Simulation summary

monoclinic lanthanum nickel manganite
functional: r²SCAN+U
Vzz(La): -9.99 ×10²¹ V/m²
asymmetry parameter of the electric field gradient at La: 0.16
La quadrupolar coupling constant CQ (absolute value): 49.8 MHz
highest zero-field quadrupole resonance frequency of the La nuclei: 10.6 MHz
Vzz(Ni): 0.062 ×10²¹ V/m²
asymmetry parameter of the electric field gradient at Ni: 0.90

ScAu₈Al₂ (space group C2/m, no. 12)
functional: r2SCAN meta-GGA
Vzz(Sc): 1.13 ×10²¹ V/m²
asymmetry parameter of the electric field gradient at Sc: 0.39
Sc quadrupolar coupling constant CQ (absolute value): 5.99 MHz
highest zero-field quadrupole resonance frequency of the Sc nuclei: 1.26 MHz
Vzz(Al): 1.04 ×10²¹ V/m²
asymmetry parameter of the electric field gradient at Al: 0.05

Lu6SeO12 (space group R-3)
functional: r2SCAN meta-GGA
Vzz(Lu): -33.1 ×10²¹ V/m²
asymmetry parameter of the electric field gradient at Lu: 0.29
Lu quadrupolar coupling constant CQ (absolute value): 2794 MHz
highest zero-field quadrupole resonance frequency of the Lu nuclei: 594 MHz
Vzz(Se): -0.054 ×10²¹ V/m²
asymmetry parameter of the electric field gradient at Se: 0.00

Fe2NiAu (space group P4/mmm)
functional: r2SCAN meta-GGA
Vzz(Fe): 5.01 ×10²¹ V/m²
asymmetry parameter of the electric field gradient at Fe: 0.06
Vzz(Ni): -1.86 ×10²¹ V/m²
asymmetry parameter of the electric field gradient at Ni: 0.00
Ni quadrupolar coupling constant CQ (absolute value): 7.27 MHz
highest zero-field quadrupole resonance frequency of the Ni nuclei: 3.63 MHz

GaP2O6F (space group C2/c)
functional: r2SCAN meta-GGA
Vzz(Ga): 8.89 ×10²¹ V/m²
asymmetry parameter of the electric field gradient at Ga: 0.08
Ga quadrupolar coupling constant CQ (absolute value): 36.8 MHz
highest zero-field quadrupole resonance frequency of the Ga nuclei: 18.4 MHz
Vzz(P): -5.39 ×10²¹ V/m²
asymmetry parameter of the electric field gradient at P: 0.95

KTlBaF6 (space group P-31c)
functional: r2SCAN meta-GGA
Vzz(Ba): 4.05 ×10²¹ V/m²
asymmetry parameter of the electric field gradient at Ba: 0.00
Ba quadrupolar coupling constant CQ (absolute value): 23.1 MHz
highest zero-field quadrupole resonance frequency of the Ba nuclei: 11.6 MHz
Vzz(F): 9.47 ×10²¹ V/m²
asymmetry parameter of the electric field gradient at F: 0.10

La₂H₄S (space group R3̄m, no. 166)
functional: r2SCAN meta-GGA
Vzz(La): 6.89 ×10²¹ V/m²
asymmetry parameter of the electric field gradient at La: 0.00
La quadrupolar coupling constant CQ (absolute value): 34.3 MHz
highest zero-field quadrupole resonance frequency of the La nuclei: 7.36 MHz
Vzz(S): -0.198 ×10²¹ V/m²
asymmetry parameter of the electric field gradient at S: 0.00

Sr₂NiCu₃Ge₄ (space group P4̄m2, no. 115)
functional: r2SCAN meta-GGA
Vzz(Sr): 1.22 ×10²¹ V/m²
asymmetry parameter of the electric field gradient at Sr: 0.44
Sr quadrupolar coupling constant CQ (absolute value): 9.03 MHz
highest zero-field quadrupole resonance frequency of the Sr nuclei: 1.48 MHz
Vzz(Ni): 0.23 ×10²¹ V/m²
asymmetry parameter of the electric field gradient at Ni: 0.00

RbAuSe₂S (space group C2/c, no. 15)
functional: r²SCAN+rVV10
Vzz(S): -25.3 ×10²¹ V/m²
asymmetry parameter of the electric field gradient at S: 0.46
S quadrupolar coupling constant CQ (absolute value): 42.5 MHz
highest zero-field quadrupole resonance frequency of the S nuclei: 22.0 MHz

TaW₃Mo₄ (space group Immm, no. 71)
functional: r2SCAN meta-GGA
Vzz(Ta): 7.00 ×10²¹ V/m²
asymmetry parameter of the electric field gradient at Ta: 0.23
Ta quadrupolar coupling constant CQ (absolute value): 536 MHz
highest zero-field quadrupole resonance frequency of the Ta nuclei: 114 MHz

Sc₆Ru₅Ga (space group Immm, no. 71)
functional: r2SCAN meta-GGA
Vzz(Ga): 2.06 ×10²¹ V/m²
asymmetry parameter of the electric field gradient at Ga: 0.03
Ga quadrupolar coupling constant CQ (absolute value): 8.52 MHz
highest zero-field quadrupole resonance frequency of the Ga nuclei: 4.26 MHz

V2WSe6 (space group C2/m)
functional: r²SCAN+rVV10
Vzz(V): -4.51 ×10²¹ V/m²
asymmetry parameter of the electric field gradient at V: 0.24
V quadrupolar coupling constant CQ (absolute value): 5.68 MHz
highest zero-field quadrupole resonance frequency of the V nuclei: 1.21 MHz
Vzz(W): -21.8 ×10²¹ V/m²
asymmetry parameter of the electric field gradient at W: 0.42

Ca₃Co₂Sn₇ (space group Cmmm, no. 65)
functional: r2SCAN meta-GGA
Vzz(Co): 2.14 ×10²¹ V/m²
asymmetry parameter of the electric field gradient at Co: 0.47
Co quadrupolar coupling constant CQ (absolute value): 21.7 MHz
highest zero-field quadrupole resonance frequency of the Co nuclei: 4.56 MHz

SrPdAl₃ (space group Pnma, no. 62)
functional: r2SCAN meta-GGA
Vzz(Sr): 5.40 ×10²¹ V/m²
asymmetry parameter of the electric field gradient at Sr: 0.24
Sr quadrupolar coupling constant CQ (absolute value): 39.8 MHz
highest zero-field quadrupole resonance frequency of the Sr nuclei: 6.61 MHz
Vzz(Pd): -2.82 ×10²¹ V/m²
asymmetry parameter of the electric field gradient at Pd: 0.24

C14 Ti₂Ni₃Si
functional: r2SCAN meta-GGA
Vzz(Ti): -2.46 ×10²¹ V/m²
asymmetry parameter of the electric field gradient at Ti: 0.00
Ti quadrupolar coupling constant CQ (absolute value): 14.7 MHz
highest zero-field quadrupole resonance frequency of the Ti nuclei: 3.15 MHz
Vzz(Ni): 0.20 ×10²¹ V/m²
asymmetry parameter of the electric field gradient at Ni: 0.36

Y₂Fe₃Ni (space group R3̄m, no. 166)
functional: r2SCAN meta-GGA
Vzz(Y): -3.28 ×10²¹ V/m²
asymmetry parameter of the electric field gradient at Y: 0.00
Vzz(Fe): -4.02 ×10²¹ V/m²
asymmetry parameter of the electric field gradient at Fe: 0.16
Vzz(Ni): -2.17 ×10²¹ V/m²
asymmetry parameter of the electric field gradient at Ni: 0.00